Simulation summary

We ran r2SCAN+rVV10 on orthorhombic InSnF3 (Cmcm, orthorhombic) and found that its rigidity modulus is 10.6 GPa, its E is 26.9 GPa, its Poisson coefficient is 0.27, its ρ_calc is 5.22 g/cm3, its modulus of hydrostatic compression is 16.2 GPa and its universal anisotropy is 8.9. When the inner-shell 1s electrons of O atoms in anti-CdI2-type dititanium oxide is calculated with HSE06, the EB referred to the Fermi level is 531.53 eV. When MnNi4 (Cmmm) (double counting: fixed, bands: r2scan, kelvin: 600) is calculated with r2SCAN+DMFT at 600 K with a fixed double counting, paramagnetic, with an assumed rate for phonons, the ρ(T = 600 K) calculated within DMFT is 58 μΩ cm and the thermoelectric power calculated within DMFT at 600 K is 12.4 μV K⁻¹. We ran r2SCAN+rVV10 on C16H8O3 (P212121) and found that its computed smallest direct gap is 3.054 eV.